Simulation summary

Formula & Symmetry & System & Theory & Remark & Result \\
\hline
S$_{3}$SbSc$_{6}$Se$_{2}$ & C2/m & - & DFT (r2SCAN) & - & Im ε$_{inter}$ at ħω = 3 eV 5.5; Im ε$_{inter}$ at ħω = 5 eV 6.3 \\
CaCdO$_{8}$Tl$_{4}$ & R3m & - & DFT (r2SCAN) & - & abs. cross section per particle volume (small sphere in water, 400–700 nm) 10 μm²/μm³; abs. cross section per particle volume (small sphere in water, 700–1350 nm) 3.0 μm²/μm³ \\
BaCu$_{5}$Si$_{2}$ & Immm & - & DFT (r2SCAN) & - & formation enthalpy -0.1 eV/atom \\
In$_{4}$MgRh$_{5}$ & P4/mmm & - & DFT (r2SCAN) & - & formation enthalpy -0.5 eV/atom \\
As$_{2}$In$_{8}$P$_{3}$Sb$_{3}$ & Cm & sulfur atom occupying a phosphorus lattice site (site 1 of 3), substitution level 1/9 & DFT (LDA) & - & calculated gap between the highest occupied and lowest unoccupied levels 0.000 eV \\
GeSiS3 & P21/c & - & r2SCAN+rVV10 & - & m$_{h}$* (harmonic average over directions) 3.590 m0 \\
CdHg$_{2}$S$_{3}$ & Imm2 & - & Stillinger-Weber (force field) & - & V/N 25 A^3/atom \\
C$_{14}$H$_{8}$ClCuN$_{5}$O$_{4}$ & Cc & - & r2SCAN+rVV10 & - & E$_{hull}$ 501 meV/atom; E$_{coh}$ 5.05 eV/atom; crystallographic density D$_{x}$ 1.92 g/cm^3 \\
a-Si$_{0.7}$Ho$_{0.3}$O$_{1.85}$ gate dielectric on gallium nitride & - & - & r2SCAN with hybrid band edges & a learned potential made the glass; this method failed a lab check: barrier for electrons; 4f levels left out & conduction-edge offset (Si$_{0.7}$Ho$_{0.3}$O$_{1.85}$ relative to GaN) 3.421 eV \\
BaCu2Se2 & I4/mmm & - & DFT (r2SCAN) & without LO-TO splitting & highest-frequency Γ mode without LO–TO splitting 182 cm⁻¹ \\
Ca$_{2}$MnO$_{3}$ & I4/mmm & - & r2SCAN+U shifted to the HSE06 gap & - & lowest photon energy with direct absorption coefficient α$_{dir}$ ≥ 1 μm⁻¹ 4.64 eV; calculated optical absorption onset relative to E$_{g}$ 0.72 eV; lowest photon energy with direct absorption coefficient α$_{dir}$ ≥ 10 μm⁻¹ 5.14 eV; α$_{direct}$ at λ = 589 nm 0.00 per μm; ideal solar cell efficiency for a 0.5 μm thick absorber with direct absorption only 0.0 % \\
Ba3NbCr2O9 & P-3m1 & neutral Nb-on-Cr antisite, 30-atom cell & PBEsol+DMFT & - & maximum PM-phase persistent d-shell moment 2.881 Bohr magnetons; largest unscreened (instantaneous) d-shell local moment 3.037 Bohr magnetons \\
Hf$_{2}$La$_{2}$O$_{5}$Se$_{2}$ & I4/mmm & - & DFT (r2SCAN) & - & E$_{hull}$ 15 meV/atom; E$_{coh}$ 6.99 eV/atom; crystallographic density D$_{x}$ 7.09 g/cm^3; ΔE$_{f}$ with SOC -3.363 eV/atom \\
Sr4Ru4O11 & P1 & - & DFT (r2SCAN) & - & magnetic polarization J 0.38 T; spin polarization P at the Fermi energy -100 % \\
double perovskite Ba$_{2}$MnO$_{6}$W & - & - & hybrid DFT (HSE06) & - & V/N 14 A^3/atom \\
Na2Sb2(C2O4)F6 & C2/c & - & r2SCAN + SOC & - & spin-orbit-induced spin splitting in the valence band 0.00 meV; spin-splitting parameter α of the valence band 0.00 eV Å; conduction-electron spin splitting 0.00 meV; coefficient α of the linear-in-k spin splitting in the conduction band 0.00 eV Å \\
Co$_{3}$NiRu$_{2}$Ta$_{2}$ & C2/m & - & PET-OMat-S (machine-learned potential) & - & frequency of the lowest Γ-point optical mode (negative values denote imaginary frequencies) 71.78 cm⁻¹ \\
CuRh$_{2}$Y$_{2}$ & C2/c & - & DFT (r2SCAN) & - & ρλ product along the least favorable axis 22.7 ×10⁻¹⁶ Ω m² \\
La2SnS5 & Pbam & Sn on S's site, site 4g at 0.19 0.07 0 & hybrid DFT (HSE06) & - & (3+/4+) transition level above the valence band 0.19 eV; (3+/4+) transition level below the conduction band 0.40 eV; (2+/3+) triple donor level above the valence band 0.35 eV; (2+/3+) triple donor level below the conduction band 0.25 eV \\
Ba5Ga2Bi5 & C2/m & (110) surface, 4.5 Å film & DFT (r2SCAN) & - & N(E) within ~0.2 eV of E$_{F}$ 0.416 states/eV per atom \\
HoI$_{6}$Na$_{3}$ & C2 & - & hybrid DFT (HSE06) & 4f levels left out & calculated minimum vertical gap between the valence and conduction bands 4.41 eV \\
Bi$_{2}$IInS$_{4}$ & C2/m & - & r2SCAN+rVV10 & - & in-plane m$_{e}$* 0.30 m0; conduction-band density-of-states effective mass 0.63 m0; CB effective density of states at 300 K 1.3e+19 cm⁻³; energy separation to the next conduction band 0.48 eV; hole effective mass 1.2 m0; in-plane hole effective mass m*$_{h}$,∥ 0.87 m0 \\
O$_{7}$Sc$_{5}$ & C2/m & - & r2SCAN with the coupling to phonons & - & r2SCAN Sommerfeld coefficient 5.04 mJ/(mol K²) \\
C$_{2}$H$_{3}$MnN$_{9}$O & P2$_{1}$/c & - & r2SCAN+rVV10 & - & average Bader charge of Mn 1.54 e; average Bader charge of C 1.61 e; average Bader charge of O -1.27 e; average Bader charge of N -0.59 e; average Bader charge of H 0.59 e \\
MnMo$_{2}$Ti & F$\bar{4}$3m & constrained to the WMo$_{2}$Mn lattice & MACE-MPA-0 (machine-learned potential) & without LO-TO splitting & highest-frequency Γ mode without LO–TO splitting 249 cm⁻¹ \\
Sr7HfN6 & Pbcn & - & hybrid DFT (HSE06) & - & calculated minimum vertical gap between the valence and conduction bands 2.04 eV; calculated band gap in the presence of spin-orbit coupling 2.04 eV; calculated smallest direct gap including spin–orbit coupling (SOC) 2.04 eV \\
CrN$_{3}$VZr & P3m1 & - & DFT-PBEsol & - & N(E) within ~0.2 eV of E$_{F}$ 0.475 states/eV per atom; spin polarization near E$_{F}$ -3.44 %; largest local magnetic moment (spin contribution) 2.239 Bohr magnetons; magnetocrystalline anisotropy K per atom (K > 0 for an easy axis) 0.000 meV/atom; MAE per unit volume (positive for easy-axis anisotropy) -0.002 MJ/m³; element-resolved orbital moment for the most magnetic element -0.024 Bohr magnetons \\
HgFe2S2 & I4/mmm & - & hybrid DFT (HSE06) & - & calculated energy gap 1.3 eV \\
ZrI2 & Pmn21 & - & r2SCAN + SOC & The undoped crystal's own electrons and holes change the coefficient by 10 μV/K or more up to 10¹⁸ per cm³ at 300 K, up to 10²⁰ at 600 K and up to 10²⁰ at 900 K, and the second set's often at heavier doping and lower temperature too. Those values, of which some even have their sign reversed, hang on the gap, and on giving electrons and holes the same relaxation time. r2SCAN usually makes a gap too narrow. HSE06 gives these bands a gap of 0.65 eV & σ$_{aa}$/τ at zero doping and T = 300 K 0.027 ×10¹⁸ per Ω m s; σ$_{aa}$/τ at zero doping and T = 600 K 1.1 ×10¹⁸ per Ω m s; σ$_{aa}$/τ at zero doping and T = 900 K 4.9 ×10¹⁸ per Ω m s; relaxation-time-normalized electrical conductivity of the undoped crystal parallel to the b axis at 300 K 0.015 ×10¹⁸ per Ω m s; relaxation-time-normalized electrical conductivity of the undoped crystal parallel to the b axis at 600 K 0.59 ×10¹⁸ per Ω m s; relaxation-time-normalized electrical conductivity of the undoped crystal parallel to the b axis at 900 K 2.1 ×10¹⁸ per Ω m s \\
Ca$_{2}$CuPt$_{3}$Sb$_{4}$ & P$\bar{4}$m2 & - & DFT (r2SCAN) & - & Cu quadrupolar coupling constant C$_{Q}$ (absolute value) 4.96 MHz; max. NQR freq. (Cu) 2.48 MHz \\
CoNi$_{4}$Pt$_{3}$ & Imm2 & +1% equibiaxial strain in (100) & PET-OMat-S (machine-learned potential) & - & V/N 13 A^3/atom \\
Cl$_{6}$GeKV & P312 & (11$\bar{2}$0) surface, 9.8-Å-thick slab & hybrid DFT (HSE06) & - & E$_{vac}$ − E$_{CBM}$ 4.9 eV \\